| crystal | space group | functional | mean phonon frequency (Sc) [cm-1] | mean phonon frequency (Si) [cm-1] | mean phonon frequency (B) [cm-1] | mean phonon frequency (C) [cm-1] |
|---|---|---|---|---|---|---|
| ScSi4B18C | C2/m | r2SCAN meta-GGA | 140 | 385 | 708 | 734 |